We ran r²SCAN on ZrPt₆Ga (space group P4/mmm) and found that its ω_log is 10.0 meV and its λ⟨ω²⟩ (r2SCAN) is 44 meV². When face-centered cubic Rh (spin-orbit: if heavy) is calculated with r²SCAN, the ω_log is 21.2 meV, the clean-limit London penetration depth (r2SCAN, with any spin-orbit correction) is 23 nm, the clean-limit coherence length (r2SCAN, with any SOC correction) is 1254 nm and the λ⟨ω²⟩ (r2SCAN, with any SOC correction) is 200 meV².